Calculated properties

CoAlO3 (space group R-3); r2SCAN+U; Froehlich coupling parameter of the electron polaron 1.77; polaronic binding energy of a conduction electron 167 meV; polaron mass for electrons 3.1 m₀; mean polar LO phonon energy 93 meV
BaSrMo₂O₈ (space group No. 119); DFT-r2SCAN; Froehlich coupling parameter of the electron polaron 4.13; polaronic binding energy of a conduction electron 182 meV; polaron mass for electrons 3.2 m₀; mean polar LO phonon energy 42 meV
aragonite-type lead carbonate; DFT-r2SCAN; Froehlich coupling parameter of the electron polaron 3.57; polaronic binding energy of a conduction electron 141 meV; polaron mass for electrons 1.4 m₀; dimensionless Fröhlich hole–phonon coupling constant 6.04; mean polar LO phonon energy 38 meV
Sb2TeS2 (space group C2/m); r2SCAN+rVV10 and r2SCAN; Froehlich coupling parameter of the electron polaron 0.919; polaronic binding energy of a conduction electron 20 meV; polaron mass for electrons 0.49 m₀; mean polar LO phonon energy 21 meV
cubic K₂Sn₂O₃; DFT-r2SCAN; Froehlich coupling parameter of the electron polaron 1.88; polaronic binding energy of a conduction electron 93 meV; polaron mass for electrons 1.4 m₀; dimensionless Fröhlich hole–phonon coupling constant 0.942; h⁺ polaron binding energy 46 meV; hole polaron effective mass 0.30 m₀
johachidolite CaAlB₃O₇; DFT-r2SCAN; Froehlich coupling parameter of the electron polaron 3.32; polaronic binding energy of a conduction electron 275 meV; polaron mass for electrons 2.0 m₀; mean polar LO phonon energy 79 meV
M-neodymium tantalate; DFT-r2SCAN; Froehlich coupling parameter of the electron polaron 2.93; polaronic binding energy of a conduction electron 192 meV; polaron mass for electrons 2.1 m₀; dimensionless Fröhlich hole–phonon coupling constant 4.14; h⁺ polaron binding energy 277 meV; mean polar LO phonon energy 63 meV
Sr₃Ga₂O₆ (space group No. 139); DFT-r2SCAN; Froehlich coupling parameter of the electron polaron 1.94; polaronic binding energy of a conduction electron 118 meV; polaron mass for electrons 0.58 m₀; mean polar LO phonon energy 60 meV